When the Fe(V) defect in V-Pt-Pd compound VPt9Pd2 in #123 (1 out of 4) is calculated with SevenNet-0 (machine-learned potential), the substitution energy is 1.75 eV.

When the Be(Si) defect in stannite-type ZnCu2SiTe4 (1 out of 5) is calculated with PBEsol (remark: doubtful), the substitution energy is -0.40 eV.

When the Si(Ge) defect (site 4 of 12) in tin germanide (SnGe3) in #8 (1 out of 36) is calculated with r2SCAN+SOC (remark: doubtful: it includes the strain energy of another functional's geometry), the substitution energy is 0.13 eV.

We ran HSE06 on the Si(Ge) defect in scandium germanide (Sc4Ge3) in #220 (1 out of 12) and found that its substitution energy is 0.31 eV.

When the Pb(Al) defect in scandium indium aluminum nitride (ScInAlN3) in #10 (1 out of 4) is calculated with optB88-vdW (remark: doubtful: it includes the strain energy of another functional's geometry), the substitution energy is 4.98 eV.

When a substitutional rubidium impurity at the potassium site (site 1 of 2) in K2BaSnI6 in R3 (on 1 of 6 sublattice sites) is calculated with MACE-MPA-0 (machine-learned potential), the substitution energy is -0.04 eV.

When Ta substituting for V in Nb6VPd in I4/mmm (1 in 4) is calculated with r2SCAN+SOC, the substitution energy is -0.18 eV.

When the Ge(Si) defect in Cr5BSi3 in #193 (1 out of 12) is calculated with MACE-MPA-0 (machine-learned potential), the substitution energy is 0.91 eV.

When Ga substituting for B (next to 3 P and 1 Sb) in B3P2Sb in Imm2 (1 in 27) is calculated with PBEsol, the substitution energy is 1.11 eV.

We ran mBEEF on the Bi(Pb) defect (site 4 of 4) in Pb4MgS2Se3 in #8 (1 out of 12) (remark: doubtful: it includes the strain energy of another functional's geometry) and found that its substitution energy is 1.39 eV.

We ran PET-OMat-S (machine-learned potential) on the Pd(Au) defect in Sc-Au-Al compound Sc2AuAl3 in #166 (1 out of 8) and found that its substitution energy is -0.56 eV.

We ran SCAN+rVV10 on Ca substituting for Sr in SrY2O4 in Cmcm (1 in 4) (remark: doubtful: it includes the strain energy of another functional's geometry) and found that its substitution energy is -0.06 eV.

We ran r²SCAN on the Li(Cu) defect in Ni-Cu-Zn compound Ni2CuZn5 in #139 (1 out of 4) and found that its substitution energy is -0.14 eV.

When a substitutional rubidium impurity at the potassium site in CsKZnSn in Amm2 (on 1 of 8 sublattice sites) is calculated with HSE06 (remark: doubtful: it includes the strain energy of another functional's geometry), the substitution energy is -0.01 eV.

When the Ga(Ge) defect (3-fold site) in lanthanum platinum germanide (La2Pt2Ge3) in #11 (1 out of 12) is calculated with PET-OMat-S (machine-learned potential), the substitution energy is 0.11 eV.

We ran r2SCAN+D3(BJ)-ATM on the P(S) defect (site 2 of 3) in indium sulfide (In2S3) in #55 (1 out of 24) (remark: doubtful: it includes the strain energy of another functional's geometry) and found that its substitution energy is 2.10 eV.

When the Se(Cl) defect in magnesium indium chloride (MgInCl3) in #221 (1 out of 24) is calculated with LDA (remark: doubtful: it includes the strain energy of another functional's geometry), the substitution energy is 2.94 eV.

When the In(Zn) defect in Sr-Pt-Zn compound SrPtZn in #194 (1 out of 8) is calculated with PBEsol, the substitution energy is 0.14 eV.

We ran HSE06 on the P(As) defect in CuTl2AsO4 in #4 (1 out of 4) and found that its substitution energy is -3.91 eV.

We ran PET-OMAD-S (machine-learned potential) on the P(Se) defect (site 1 of 3) in HgCd5Se3Te3 in #156 (1 out of 9) and found that its substitution energy is 1.58 eV.

When the Al(Zn) defect in La-Ru-Zn compound La6Ru2Zn in #12 (1 out of 4) is calculated with HSE06 (remark: doubtful: it includes the strain energy of another functional's geometry), the substitution energy is -0.11 eV.

We ran AM05 on the Cu(Mg) defect (6-fold site) in majindeite (Mo3Mg2O8) (1 out of 4) (remark: doubtful: it includes the strain energy of another functional's geometry) and found that its substitution energy is 4.97 eV.

When the Bi(Hf) defect (site 1 of 3) in hafnium tin oxide (Hf3SnO8) in #3 (1 out of 6) is calculated with PBEsol, the substitution energy is 8.02 eV.

We ran r²SCAN on the N(O) defect (3-fold site) in calcium platinum gold oxide (CaPt2AuO6) in #12 (1 out of 18) and found that its substitution energy is 2.05 eV.

We ran LDA on the Ge(Hg) defect in cinnabar-type HgSe in #154 (1 out of 12) (remark: doubtful: it includes the strain energy of another functional's geometry) and found that its substitution energy is 0.26 eV.

We ran rVV10 on the Sb(Se) defect (next to 3 Hf) in ZrHf2S4Se2 in #156 (1 out of 8) and found that its substitution energy is 2.39 eV.

We ran rev-vdW-DF2 on P substituting for C (site 1 of 2) in ZrTi5C6 in C2/m (1 in 18) (remark: doubtful: it includes the strain energy of another functional's geometry) and found that its substitution energy is 0.71 eV.

When I substituting for Te (site 2 of 4) in CdHg2Te3 in Pmm2 (1 in 12) is calculated with r2SCAN+D4 (remark: doubtful), the substitution energy is 0.08 eV.

When substitutional Na on the Co site in cobalt distannide (CoSn2) in I4/mcm, no. 140 (1 out of 8) is calculated with PBEsol, the substitution energy is 1.41 eV.

When the Mo(Ir) defect (site 1 of 2) in Fe-Ir compound FeIr3 in #123 (1 out of 24) is calculated with HSE06 (remark: doubtful: the cell isn't fully relaxed), the substitution energy is 0.10 eV.

When the Cl(Se) defect (site 2 of 4) in titanium hafnium tantalum selenide (TiHf2TaSe8) in #10 (1 out of 16) is calculated with r2SCAN+D3(BJ) (remark: doubtful: a reported test of magnetic order or of stability may not show what is said of it), the substitution energy is -0.64 eV.

When Co substituting for As (6-fold site) in α-As2Te3 in C2/m (1 in 12) is calculated with HSE06 (remark: doubtful: it includes the strain energy of another functional's geometry), the substitution energy is -0.45 eV.